Simulation summary

Formula  Symmetry  System  Functional  Remark  Result
La₂Mg₃Cu₂Al  Cm, #8  -  r2SCAN  -  Al 3p orbital occupancy per atom 2.7; occupied Al 3p band center relative to the Fermi level -2.23 eV
M'-YbTaO₄  -  at 300 kelvin  r2SCAN  -  phonon thermal conductivity (κph) 6.2 W/m-K; κL (isotopically pure) 6.2 W/m-K; phonon thermal conductivity for a grain size of 100 nm 4.4 W/m-K; phonon thermal diffusivity Dph 2.3 mm²/s; CV 2.66 MJ/(m³ K); anharmonic phonon linewidth as a percentage of phonon frequency (weighted by heat capacity) 2.0
G-phase MnAl₁₂  -  -  r²SCAN-L  -  density of states within about 0.4 eV of the Fermi energy 0.295 states/eV per atom
BaMg₄O₅  C2/m, #12  -  r2SCAN  doubtful  CBM effective mass 1.40 m₀
IrPdGe₂  Pmc2₁, #26  -  r2SCAN  -  D(EF) with spin-orbit interaction 0.16 per eV per atom
Na₂Co(HPO₃)₂  P2₁2₁2₁, #19  -  r²SCAN+U  without LO-TO splitting  highest optical phonon frequency at Γ 2510 cm⁻¹
Nb2Co  I4/mcm  +1.5% biaxial strain in the (110) plane  r2SCAN  -  lattice parameter a 6.067 Å; unit-cell parameter c 5.075 Å; mass density 8.707 g/cc; nearest-neighbor distance averaged over all atoms 2.585 Å; shortest Nb–neighbor distance in the first coordination shell 2.583 Å; largest Nb–ligand distance in the first coordination shell 3.261 Å
Sn₂PTe  R3̄m, #166  -  r²SCAN+rVV10  -  reflectance at a wavelength of 450 nm 70 %; reflectance at a wavelength of 550 nm 72 %; reflectance at a wavelength of 633 nm 75 %; reflectance at a wavelength of 650 nm 74 %
Ni4Cu3In3  P2/m  -  r2SCAN  -  average volume per atom 15.0 Å³/atom
Au₂AgGa  P4/mmm, #123  -  r2SCAN  -  unscreened Drude plasma energy 7.81 eV; minimum principal-axis bare plasma energy ħω_p,min 7.37 eV; −Re(ε)/Im(ε) at a wavelength of 633 nm 0.90; solar absorptivity of the opaque material 24 %; T_vis of a 10 nm film 26 %; hyperbolic bandwidth 0.00 eV
IrZn₂  P4/mmm, #123  -  r2SCAN  -  D(EF) with spin-orbit interaction 0.35 per eV per atom; SOC-corrected cohesive energy 3.37 eV atom⁻¹
Sr2SbBr  -  (001) film, about 10 Å thick ({100} on the underlying cubic axes), with P for the outermost Sb  GW (G0W0@r²SCAN)  -  calculated Eg (direct) 2.526 eV
K₃Ta₃O₆(BO₃)₂  P6̄2m, #189  -  r2SCAN  -  principal component of the electric field gradient at the potassium site 1.97 ×10²¹ V/m²; ηQ(K) 0.48; modulus of the potassium nuclear quadrupole coupling e²Qq/h 2.87 MHz; maximum potassium nuclear quadrupole resonance (NQR) frequency 1.49 MHz; principal component of the electric field gradient at the tantalum site -13.2 ×10²¹ V/m²; ηQ(Ta) 0.05
CuAu-I ordered InGaAs2  P-4m2  S on As's site next to Zn on Ga's site, an ordered alloy  HSE06  -  association energy (S(As)⁺ + Zn(Ga)⁻ ⇌ (S(As)–Zn(Ga))⁰, positive if bound) 0.53 eV
Cu₂ZnSiTeS₃  Cm, #8  positive charge carriers (holes)  r²SCAN with spin–orbit coupling  The undoped crystal's own electrons and holes change the coefficient by 10 μV/K or more up to 10¹⁸ per cm³ at 900 K, and the second set's often at heavier doping and lower temperature too. Those values hang on the gap, and on giving electrons and holes the same relaxation time. r2SCAN usually makes a gap too narrow. HSE06 gives these bands a gap of 1.84 eV  S at carrier concentration 1e+18 cm⁻³ and T = 300 K 626 μV K⁻¹; S at carrier concentration 1e+19 cm⁻³ and T = 300 K 428 μV K⁻¹; S at carrier concentration 1e+20 cm⁻³ and T = 300 K 235 μV K⁻¹; S at carrier concentration 1e+21 cm⁻³ and T = 300 K 67 μV K⁻¹
CaLaTi2O6  Pmn21  (010) surface, ending in 2 O over La  r2SCAN  -  sphere-integrated magnetisation of the outermost titanium atoms 0.23 Bohr magnetons
bixbyite In₂O₃  Ia3̄, #206  fluorine-magnesium pair (Fᵢ–Mg(In))  r2SCAN  Mg_In–F_i can rearrange into a lower defect; F_i can rearrange into a lower defect  association energy (Mg(In)⁻ + Fᵢ⁰ ⇌ (Mg(In)–Fᵢ)⁻, positive if bound) 0.38 eV; association energy (Mg(In)⁻ + Fᵢ⁻ ⇌ (Mg(In)–Fᵢ)²⁻, positive if bound) -0.30 eV
MgZnPb6S6Se2  Imm2  -  SevenNet-0 (machine-learned potential)  -  ΔEf -0.59 eV atom⁻¹
ordered Cs₀.₅Rb₁.₅CrO₄  P3̄m1, #164  -  r²SCAN shifted to the HSE06 gap  -  RI (long-wavelength limit) 1.77; high-frequency dielectric constant ε∞ 3.12; refractive index at a wavelength of 589 nm 1.82; optical birefringence (λ → ∞) 0.021; birefringence at a wavelength of 589 nm 0.024; Abbe number Vd 22
CuPdTeO₆  C2/c, #15  -  r²SCAN shifted to the HSE06 gap  -  RI (long-wavelength limit) 2.42; high-frequency dielectric constant ε∞ 5.85; refractive index at a wavelength of 589 nm 2.58; optical birefringence (λ → ∞) 0.190; birefringence at a wavelength of 589 nm 0.199; Abbe number Vd 9.3
La₃Ag₂Ga  P4/mmm, #123  -  r2SCAN  -  principal component of the electric field gradient at the gallium site -3.65 ×10²¹ V/m²; ηQ(Ga) 0.00; modulus of the gallium nuclear quadrupole coupling e²Qq/h 15.1 MHz; maximum gallium nuclear quadrupole resonance (NQR) frequency 7.55 MHz
KTlTiF6  P312  -  HSE06  -  calculated energy band gap 5.28 eV
Y₂GaP  Cmcm, #63  -  r2SCAN  -  elastic stiffness constant C44 45.4 GPa; elastic stiffness constant C55 80.7 GPa; elastic stiffness constant C66 45.6 GPa
lapieite (CuNiSbS₃)  -  tellurium incorporated on the antimony sublattice (TeSb)  r²SCAN with HSE06 band edges  -  number of singly occupied orbitals in the +1 charge state 0.00; number of singly occupied orbitals in the 0 charge state 1